Calculated properties

## La2Rh2In (space group P4/mbm)
DFT-r2SCAN results
unit-cell volume: 233.9 Å³
number of formula units Z: 2

## YLF (LiYF4)
SevenNet-l3i5 (machine-learned potential) results
unit-cell volume: 298.9 Å³
number of formula units Z: 4
volume per atom: 12.45 Å³

## Pt2Mo-type VNi2 (space group Immm)
DFT-PBE results
unit-cell volume (6 atoms): 68.88 Å³

## ZrMo2SiC4 (space group P3m1)
HSE12 results
unit-cell volume (8 atoms): 101.3 Å³

## PbUTaS6 (space group P-31c)
r2SCAN+rVV10 results
unit-cell volume: 453.1 Å³
number of formula units Z: 2

## Hf3O (space group P6322)
DFT-PBEsol results
unit-cell volume (8 atoms): 134.1 Å³
volume per atom: 16.76 Å³

## Sr3YPd4 (space group Cm)
DFT-PBEsol results
remark: doubtful: it relaxed to a cell whose proportions differ from the given one's by over 8%
unit-cell volume: 397.7 Å³
number of atoms in the cell: 16

## Zr5Os3C (space group P4/mmm)
DFT-r2SCAN results
unit-cell volume: 155.4 Å³
number of formula units Z: 1